Formula; Symmetry; Functional; Result
Cs2MgSnBr6; Fm-3m; r2SCAN+rVV10 shifted to the HSE06 gap; "static index of refraction (electronic only) 1.97; ε_∞ 3.87; 589 nm refractive index 2.05; Abbe's number 14; direct optical absorption onset E_onset at 1 μm⁻¹ 3.48 eV; theoretical onset energy in excess of the band gap E_g 0.43 eV"
Sc6PtCu5; Cmmm; r2SCAN; "intensity reflection coefficient at 450 nm 27 %; intensity reflection coefficient at 550 nm 40 %; intensity reflection coefficient at 633 nm 52 %; intensity reflection coefficient at 650 nm 54 %"
Li2SrPbBi2; P-3m1; TASK; electron band mass 0.12 m₀
V5Ge3B; P63/mcm; r2SCAN; "plasma frequency 1.49 eV; v_F,rms 1.52 ×10⁵ m/s; resistivity–mean free path product (ρλ) 36.4 ×10⁻¹⁶ Ω m²; minimum plasma frequency 1.42 eV; plasma frequency along the direction where it is highest 1.63 eV; best-axis ρλ 29.9 ×10⁻¹⁶ Ω m²"